Calculated properties

r2SCAN run on Mn3N (P6322) finished: K0 = 92 GPa
r2SCAN run on CoHfB3 (Cmcm, orthorhombic) finished: interband imaginary permittivity ε″ at 3 eV = 14, interband imaginary permittivity ε″ at 5 eV = 8.5